First-principles data

Ca2SnO4 (Imma, #74), aluminum incorporated on the tin sublattice; r²SCAN with HSE06 band edges (remark: further charges may be stable); unpaired-electron count n_unp at a net charge of 0: 1; unpaired-electron count n_unp at a net charge of -1: 0.00
ordered Mg0.5Zn0.5Se (P-4m2, #115), selenium self-interstitial; r²SCAN+rVV10 with HSE06 band edges (remark: further charges may be stable); unpaired-electron count n_unp at a net charge of +2: 0.00; unpaired-electron count n_unp at a net charge of +1: 1; unpaired-electron count n_unp at a net charge of 0: 0.00; unpaired-electron count n_unp at a net charge of -2: 0.00
CrVO4-type InPO4, tin incorporated on the indium sublattice; r²SCAN with HSE06 band edges; unpaired-electron count n_unp at a net charge of +1: 0.00; unpaired-electron count n_unp at a net charge of 0: 1; unpaired-electron count n_unp at a net charge of -1: 0.00
Sr3GeO5 (P4/ncc, #130), germanium self-interstitial; r²SCAN with HSE06 band edges (remark: further charges may be stable); unpaired-electron count n_unp at a net charge of +4: 0.00; unpaired-electron count n_unp at a net charge of +2: 0.00; unpaired-electron count n_unp at a net charge of 0: 0.00; unpaired-electron count n_unp at a net charge of -1: 1; unpaired-electron count n_unp at a net charge of -2: 0.00
BaMgO2 (Cmcm, #63), vacancy on the oxygen sublattice, site 4a at 0 0 0; r²SCAN with HSE06 band edges (remark: further charges may be stable); unpaired-electron count n_unp at a net charge of +2: 0.00; unpaired-electron count n_unp at a net charge of +1: 1; unpaired-electron count n_unp at a net charge of 0: 0.00
double perovskite Ba2CaTeO6, calcium-on-tellurium antisite; r²SCAN with HSE06 band edges; unpaired-electron count n_unp at a net charge of -1: 1; unpaired-electron count n_unp at a net charge of -2: 0.00; unpaired-electron count n_unp at a net charge of -3: 1; unpaired-electron count n_unp at a net charge of -4: 0.00
orthorhombic ZnSiN2, carbon incorporated on the nitrogen sublattice, site 4a at 0.11 0.15 0.41; r²SCAN with HSE06 band edges; unpaired-electron count n_unp at a net charge of +1: 2; unpaired-electron count n_unp at a net charge of 0: 1; unpaired-electron count n_unp at a net charge of -1: 0.00
beta-Al2TiO5 (Cmcm, #63), chlorine incorporated on the oxygen sublattice, site 8f at 0 0.04 0.62; r²SCAN with HSE06 band edges; unpaired-electron count n_unp at a net charge of +1: 0.00; unpaired-electron count n_unp at a net charge of 0: 1
Ge2ON2 (Cmc21), O on N's site; r²SCAN with HSE06 band edges; unpaired-electron count n_unp at a net charge of +1: 0.00; unpaired-electron count n_unp at a net charge of 0: 1; unpaired-electron count n_unp at a net charge of -1: 0.00
high-temperature Y(BH4)3, hafnium incorporated on the yttrium sublattice; r²SCAN with HSE06 band edges; unpaired-electron count n_unp at a net charge of +1: 0.00; unpaired-electron count n_unp at a net charge of 0: 1
Ba2Al2O5 (Imma, #74), oxygen self-interstitial; r²SCAN with HSE06 band edges (remark: further charges may be stable; The perfect crystal gains by a distortion that a defect or a carrier set off in another calculation, so it is probably unstable at 0 K, and these numbers are for the undistorted form); unpaired-electron count n_unp at a net charge of -1: 1; unpaired-electron count n_unp at a net charge of -2: 0.00
double perovskite Sr2YTaO6, vacancy on the yttrium sublattice; r²SCAN with HSE06 band edges; unpaired-electron count n_unp at a net charge of +3: 0.00; unpaired-electron count n_unp at a net charge of +2: 1; unpaired-electron count n_unp at a net charge of +1: 0.00; unpaired-electron count n_unp at a net charge of -2: 1; unpaired-electron count n_unp at a net charge of -3: 0.00
Ba4Ti3O10 (Fmm2, #42), lanthanum incorporated on the barium sublattice, site 8c at 0 0.07 0; r²SCAN with HSE06 band edges (remark: further charges may be stable); unpaired-electron count n_unp at a net charge of +1: 0.00; unpaired-electron count n_unp at a net charge of 0: 1
SrY2O4 (Fd-3m, #227), vanadium incorporated on the yttrium sublattice; r²SCAN with HSE06 band edges; unpaired-electron count n_unp at a net charge of +2: 0.00; unpaired-electron count n_unp at a net charge of +1: 1; unpaired-electron count n_unp at a net charge of 0: 2; unpaired-electron count n_unp at a net charge of -1: 3
Li2SrGeS4 (I-42m, #121), vacancy on the sulfur sublattice; r²SCAN with HSE06 band edges (remark: further charges may be stable); unpaired-electron count n_unp at a net charge of +2: 0.00; unpaired-electron count n_unp at a net charge of +1: 1; unpaired-electron count n_unp at a net charge of 0: 0.00
AgAl3As2Se2 (P-4m2, #115), europium incorporated on the silver sublattice; r²SCAN with HSE06 band edges (remark: further charges may be stable); unpaired-electron count n_unp at a net charge of +1: 7
AgZnGaS3 (Cm), Cr on Zn's site; r²SCAN with HSE06 band edges; unpaired-electron count n_unp at a net charge of +1: 3; unpaired-electron count n_unp at a net charge of 0: 4; unpaired-electron count n_unp at a net charge of -1: 5
ordered Mg0.5Zn0.5S (Pmc21, #26), zinc-on-sulfur antisite, site 2a at 0 0.17 0.39; r²SCAN with HSE06 band edges (remark: further charges may be stable); unpaired-electron count n_unp at a net charge of +2: 0.00; unpaired-electron count n_unp at a net charge of +1: 1; unpaired-electron count n_unp at a net charge of 0: 0.00; unpaired-electron count n_unp at a net charge of -1: 1
Zn2AlO2N (Cmc21, #36), vacancy on the aluminum sublattice; r²SCAN with HSE06 band edges (remark: further charges may be stable); unpaired-electron count n_unp at a net charge of +1: 0.00; unpaired-electron count n_unp at a net charge of -1: 2; unpaired-electron count n_unp at a net charge of -2: 1
Li2PdO2 (Immm, #71), vacancy on the oxygen sublattice; r²SCAN with HSE06 band edges (remark: further charges may be stable); unpaired-electron count n_unp at a net charge of 0: 0.00; unpaired-electron count n_unp at a net charge of -1: 1
NaPr(SeO4)2 (P-1), Cl on O's site, site 2i at 0.27 0.8 0.98; r²SCAN with HSE06 band edges (remark: further charges may be stable); unpaired-electron count n_unp at a net charge of +1: 0.00; unpaired-electron count n_unp at a net charge of 0: 1; unpaired-electron count n_unp at a net charge of -1: 0.00
2H-MoS2 (P63/mmc, #194), arsenic incorporated on the molybdenum sublattice; r²SCAN+rVV10 with HSE06 band edges; unpaired-electron count n_unp at a net charge of 0: 1; unpaired-electron count n_unp at a net charge of -1: 0.00; unpaired-electron count n_unp at a net charge of -2: 1
scheelite-type CaMoO4 (I41/a, #88), fluorine incorporated on the oxygen sublattice; r²SCAN with HSE06 band edges (remark: further charges may be stable); unpaired-electron count n_unp at a net charge of +1: 0.00; unpaired-electron count n_unp at a net charge of 0: 1
C2H9BKN (P21/c, #14), vacancy on the nitrogen sublattice; r²SCAN+rVV10 with HSE06 band edges; unpaired-electron count n_unp at a net charge of +1: 0.00; unpaired-electron count n_unp at a net charge of 0: 1; unpaired-electron count n_unp at a net charge of -1: 0.00